Computed values

r2SCAN run on Fe2Ni in Cmcm finished: resistivity–mean free path product along the worst axis = 10.2 ×10⁻¹⁶ Ω m², current spin polarisation P = 75 %
r2SCAN run on TiIrZn3 in P2_1/m, #11 finished: V/N = 15 Å3/atom
r2SCAN run on Li2BaSiO4 in P6_3cm, #185 finished: lithium phonon band centre = 441 cm-1, barium phonon band centre = 95 cm-1, silicon phonon band centre = 582 cm-1, oxygen phonon band centre = 447 cm-1
derived from the RPA on formation and cohesion (on r2SCAN's orbitals) run on delafossite AgInO2 in R-3m finished: random-phase approximation (RPA) formation energy E_f normalized per O atom = -2.49 eV
PBEsol run on RhAgCuAl5 in P3m1, #156 finished: ΔE_f = -0.3 eV per atom
r2SCAN+SOC run on TlInS2 in R-3m, #166, free carriers (electrons) (remark: The undoped crystal's own electrons and holes change the coefficient by 10 μV/K or more up to 10¹⁸ per cm³ at 900 K, and the second set's often at heavier doping and lower temperature too. Those values hang on the gap, and on giving electrons and holes the same relaxation time. r2SCAN usually makes a gap too narrow. HSE06 gives these bands a gap of 1.21 eV) finished: peak τ-scaled power factor σS²/τ at 300 K = 14 ×10¹⁰ W/(m K² s), peak τ-scaled power factor σS²/τ at 600 K = 38 ×10¹⁰ W/(m K² s), peak τ-scaled power factor σS²/τ at 900 K = 61 ×10¹⁰ W/(m K² s)
r2SCAN run on HoPO4 in I4_1/amd, #141 finished: d_NN(P–O) = 1.54 Å, d_NN(Ho–O) = 2.29 Å
r2SCAN run on AlNb2W3 in P4/mmm, #123 finished: mean density of states in a window of roughly ±0.2 eV centred on E_F = 0.682 states/eV per atom
r2SCAN run on TaNbC in Pnma, #62 finished: ΔE_f = -0.6 eV per atom
MACE-MPA-0 (machine-learned potential) run on Sn4N5 in C2/m, #12 (remark: without LO-TO splitting) finished: highest Γ-point phonon frequency = 630 cm-1
r2SCAN run on alpha-Al2O3, C–vacancy defect pair (CAl–VAl) (remark: C_Al–v_Al(-3) may not be converged) finished: triple acceptor level (-2/-3) above E_v = 5.27 eV
r2SCAN+rVV10 run on Sn4S2OSe3Te2 in Pm, #6 finished: mean density of states in a window of roughly ±0.4 eV centred on E_F = 0.213 states/eV per atom